VMo3Ga2C2 (space group P3m1) by SevenNet-l3i5 (machine-learned potential) → unit cell volume (Z = 1) 105.3 Å³
BaCo10As6 (space group Pnma) by r2SCAN → unit cell volume (Z = 4) 997.6 Å³
MnPd4Cu4 (space group I4/mmm, no. 139) by MACE-MPA-0 (machine-learned potential) → unit cell volume 249.5 Å³, number of atoms in the cell 18
Cs2Au2Zn2TeSe3 (space group Cm) by HSE06 → unit cell volume (20 atoms) 633.2 Å³, volume per atom 31.66 Å³